tetragonal Nb3HfCN3 [I4mm, no. 107]; PBEsol+DMFT; Sommerfeld coefficient γ: 9.568 mJ/(mol K²)
hexagonal MoN [P63/mmc, no. 194]; PBEsol+DMFT; Sommerfeld coefficient γ: 1.926 mJ/(mol K²)
orthorhombic Ta2Nb2Mn3Fe [Pmm2, no. 25], 2 + 2 superlattice; PBEsol+DMFT; Sommerfeld coefficient γ: 20.808 mJ/(mol K²)
rhombohedral ordered Hf0.25Zr0.25Ti0.5N [R-3m, no. 166], (11-20)-oriented surface, 6.2 Å film; PBEsol+DMFT; Sommerfeld coefficient γ: 3.194 mJ/(mol K²)
tetragonal Co2ZrSi2 [I4/mmm, no. 139]; PBEsol+DMFT; Sommerfeld coefficient γ: 7.695 mJ/(mol K²)
orthorhombic ordered Hf2TiSi0.5Ge1.5 [Amm2, no. 38], -1.2% uniaxial strain along [100]; PBEsol+DMFT; Sommerfeld coefficient γ: 10.835 mJ/(mol K²)
orthorhombic Mo2Ru3Co3 [Amm2, no. 38]; PBEsol+DMFT; Sommerfeld coefficient γ: 21.208 mJ/(mol K²)
Cr3S4 [R-3], at 4 GPa; PBEsol+DMFT; Sommerfeld coefficient γ: 13.804 mJ/(mol K²)
tetragonal Ta2Co [I4/mcm, no. 140]; PBEsol+DMFT; Sommerfeld coefficient γ: 5.763 mJ/(mol K²)
rhombohedral Fe2Sb3 [R-3c, no. 167], +0.75% biaxial strain in the (0001) plane; PBEsol+DMFT; Sommerfeld coefficient γ: 17.880 mJ/(mol K²)
hexagonal NbCrP [P-62m, no. 189]; PBEsol+DMFT; Sommerfeld coefficient γ: 12.810 mJ/(mol K²)
cubic IrCoCuAl [F-43m, no. 216], (110)-oriented surface, 8.2 Å film; PBEsol+DMFT; Sommerfeld coefficient γ: 15.596 mJ/(mol K²)
Ti3AlN [Pm-3m], +3% biaxial strain in the (111) plane; PBEsol+DMFT; Sommerfeld coefficient γ: 13.785 mJ/(mol K²)
hexagonal CoAl6Ge2 [P-62m, no. 189]; PBEsol+DMFT; Sommerfeld coefficient γ: 4.374 mJ/(mol K²)
Pd8Ag [I4/mmm]; PBEsol+DMFT; Sommerfeld coefficient γ: 34.182 mJ/(mol K²)
tetragonal PtRhCo8 [P4/m, no. 83], 1 + 1 superlattice; PBEsol+DMFT; Sommerfeld coefficient γ: 121.1 mJ/(mol K²)
cubic VRe2 [Fd-3m, no. 227]; PBEsol+DMFT; Sommerfeld coefficient γ: 14.949 mJ/(mol K²)
tetragonal MnFe4Co4Ni [P4mm, no. 99]; PBEsol+DMFT; Sommerfeld coefficient γ: 142.4 mJ/(mol K²)
NaRuO3 [R-3c]; PBEsol+DMFT (remark: not the ground state); Sommerfeld coefficient γ: 29.645 mJ/(mol K²)
orthorhombic NbPdSi [Pnma, no. 62], -2.4% biaxial strain in the (010) plane; PBEsol+DMFT; Sommerfeld coefficient γ: 4.230 mJ/(mol K²)
orthorhombic TaCo5 [Cmmm, no. 65], (100)-oriented surface, 5.3 Å film; PBEsol+DMFT; Sommerfeld coefficient γ: 130.80 mJ/(mol K²)
VIr2Co [Pmmn]; PBEsol+DMFT; Sommerfeld coefficient γ: 9.836 mJ/(mol K²)
orthorhombic Ta2NbWRu2 [Cmmm, no. 65]; PBEsol+DMFT; Sommerfeld coefficient γ: 10.782 mJ/(mol K²)
cubic NbO [Pm-3m, no. 221], +0.5% uniaxial strain along [111]; PBEsol+DMFT; Sommerfeld coefficient γ: 2.580 mJ/(mol K²) [measured: unstrained NbO (ordered defect NaCl, Pm-3m): Sommerfeld coefficient = 2.48 mJ/(mol K²)]